crystal; symmetry; functional; result
monoclinic SrMoF5; C2/c; r2SCAN+U; "mean atoms-in-molecules (AIM) basin volume for Sr 17.5 Å3; mean atoms-in-molecules (AIM) basin volume for Mo 12.9 Å3; mean atoms-in-molecules (AIM) basin volume for F 15.5 Å3"
Y3CuGe3; C2/m; r²SCAN; "mean atoms-in-molecules (AIM) basin volume for Y 16.6 Å3; mean atoms-in-molecules (AIM) basin volume for Cu 16.7 Å3; mean atoms-in-molecules (AIM) basin volume for Ge 26.7 Å3"
tetragonal HfNi9Zn2; P4/mmm; r²SCAN; "mean atoms-in-molecules (AIM) basin volume for Hf 11.7 Å3; mean atoms-in-molecules (AIM) basin volume for Ni 11.8 Å3; mean atoms-in-molecules (AIM) basin volume for Zn 10.6 Å3"
rhombohedral Sr2Pd2Au15; R-3m; r²SCAN; "mean atoms-in-molecules (AIM) basin volume for Sr 18.5 Å3; mean atoms-in-molecules (AIM) basin volume for Pd 18.1 Å3; mean atoms-in-molecules (AIM) basin volume for Au 19.9 Å3"
B2 YMg; -; r²SCAN; "mean atoms-in-molecules (AIM) basin volume for Y 23.7 Å3; mean atoms-in-molecules (AIM) basin volume for Mg 31.8 Å3"
trigonal Ca3P6O6N8; P-3; r²SCAN; "mean atoms-in-molecules (AIM) basin volume for Ca 13.0 Å3; mean atoms-in-molecules (AIM) basin volume for P 3.1 Å3; mean atoms-in-molecules (AIM) basin volume for O 14.9 Å3; mean atoms-in-molecules (AIM) basin volume for N 14.6 Å3"
rhombohedral CsCo2PuBr8; R-3; r2SCAN+U; "mean atoms-in-molecules (AIM) basin volume for Cs 42.3 Å3; mean atoms-in-molecules (AIM) basin volume for Co 14.2 Å3; mean atoms-in-molecules (AIM) basin volume for Pu 21.7 Å3; mean atoms-in-molecules (AIM) basin volume for Br 39.9 Å3"
monoclinic Tl2MnIn2Cl6; C2/m; r2SCAN+U+rVV10; "mean atoms-in-molecules (AIM) basin volume for Tl 32.3 Å3; mean atoms-in-molecules (AIM) basin volume for Mn 11.4 Å3; mean atoms-in-molecules (AIM) basin volume for In 29.2 Å3; mean atoms-in-molecules (AIM) basin volume for Cl 30.4 Å3"
tetragonal CuGa4Al; I4/mcm; r²SCAN; "mean atoms-in-molecules (AIM) basin volume for Cu 15.2 Å3; mean atoms-in-molecules (AIM) basin volume for Ga 18.0 Å3; mean atoms-in-molecules (AIM) basin volume for Al 11.3 Å3"
monoclinic LaAgAl4; C2/m; r²SCAN; "mean atoms-in-molecules (AIM) basin volume for La 23.8 Å3; mean atoms-in-molecules (AIM) basin volume for Ag 28.1 Å3; mean atoms-in-molecules (AIM) basin volume for Al 17.7 Å3"
monoclinic (NH4)2Mn(SO4)F3; P21/c; r2SCAN+U+rVV10; "mean atoms-in-molecules (AIM) basin volume for N 15.9 Å3; mean atoms-in-molecules (AIM) basin volume for H 2.6 Å3; mean atoms-in-molecules (AIM) basin volume for Mn 7.6 Å3; mean atoms-in-molecules (AIM) basin volume for S 3.5 Å3; mean atoms-in-molecules (AIM) basin volume for O 16.4 Å3; mean atoms-in-molecules (AIM) basin volume for F 15.4 Å3"
orthorhombic UPt2; Cmcm; r²SCAN; "mean atoms-in-molecules (AIM) basin volume for U 18.5 Å3; mean atoms-in-molecules (AIM) basin volume for Pt 20.3 Å3"
monoclinic Nb2IrTe6; C2/m; r2SCAN+rVV10; "mean atoms-in-molecules (AIM) basin volume for Ir 19.6 Å3; mean atoms-in-molecules (AIM) basin volume for Nb 15.8 Å3; mean atoms-in-molecules (AIM) basin volume for Te 31.4 Å3"
La4In2O; I4/mmm; r²SCAN; "mean atoms-in-molecules (AIM) basin volume for La 26.6 Å3; mean atoms-in-molecules (AIM) basin volume for In 45.7 Å3; mean atoms-in-molecules (AIM) basin volume for O 14.1 Å3"
tetragonal Y2ZrSb3; I4/mmm; r2SCAN+rVV10; "mean atoms-in-molecules (AIM) basin volume for Y 16.4 Å3; mean atoms-in-molecules (AIM) basin volume for Zr 17.2 Å3; mean atoms-in-molecules (AIM) basin volume for Sb 38.7 Å3"
trigonal Pb4AtBr7; P3m1; r2SCAN+rVV10; "mean atoms-in-molecules (AIM) basin volume for Pb 25.8 Å3; mean atoms-in-molecules (AIM) basin volume for At 50.8 Å3; mean atoms-in-molecules (AIM) basin volume for Br 39.5 Å3"
Sc2MgInN; P4/mmm; r²SCAN; "mean atoms-in-molecules (AIM) basin volume for Sc 11.7 Å3; mean atoms-in-molecules (AIM) basin volume for Mg 5.9 Å3; mean atoms-in-molecules (AIM) basin volume for In 40.4 Å3; mean atoms-in-molecules (AIM) basin volume for N 16.5 Å3"
LiNbRuSn; F-43m; r²SCAN; "mean atoms-in-molecules (AIM) basin volume for Li 3.1 Å3; mean atoms-in-molecules (AIM) basin volume for Nb 16.3 Å3; mean atoms-in-molecules (AIM) basin volume for Ru 21.8 Å3; mean atoms-in-molecules (AIM) basin volume for Sn 21.4 Å3"
YCo2B2C; I4/mmm; r²SCAN; "mean atoms-in-molecules (AIM) basin volume for Y 13.0 Å3; mean atoms-in-molecules (AIM) basin volume for Co 11.8 Å3; mean atoms-in-molecules (AIM) basin volume for B 6.9 Å3; mean atoms-in-molecules (AIM) basin volume for C 14.0 Å3"
orthorhombic TiPd8Zn2; Immm; r²SCAN; "mean atoms-in-molecules (AIM) basin volume for Ti 9.5 Å3; mean atoms-in-molecules (AIM) basin volume for Pd 16.7 Å3; mean atoms-in-molecules (AIM) basin volume for Zn 10.9 Å3"
orthorhombic Li3CrH2O2; Cmmm; r²SCAN; "mean atoms-in-molecules (AIM) basin volume for Li 3.0 Å3; mean atoms-in-molecules (AIM) basin volume for Cr 8.4 Å3; mean atoms-in-molecules (AIM) basin volume for O 13.8 Å3; mean atoms-in-molecules (AIM) basin volume for H 9.5 Å3"
tetragonal Ni3Pt12Zn; P4/mmm; r²SCAN; "mean atoms-in-molecules (AIM) basin volume for Ni 9.9 Å3; mean atoms-in-molecules (AIM) basin volume for Pt 15.9 Å3; mean atoms-in-molecules (AIM) basin volume for Zn 9.6 Å3"
Mn6RhPt; P4/mmm; r²SCAN; "mean atoms-in-molecules (AIM) basin volume for Mn 12.1 Å3; mean atoms-in-molecules (AIM) basin volume for Rh 19.1 Å3; mean atoms-in-molecules (AIM) basin volume for Pt 21.6 Å3"
monoclinic Ba3Mg2Ag4; C2/m; r²SCAN; "mean atoms-in-molecules (AIM) basin volume for Ba 31.0 Å3; mean atoms-in-molecules (AIM) basin volume for Mg 14.3 Å3; mean atoms-in-molecules (AIM) basin volume for Ag 38.9 Å3"